Computed values

Formula  Space group  System  Theory  Index of refraction n(λ → ∞) at the independent-particle level  Zero-frequency birefringence at the independent-particle level
BaMnBiF  P4/nmm  gap: HSE06, wavelength: 193, thickness: 500  r²SCAN with independent particles and HSE06's gap, at long wavelengths  2.85  0.264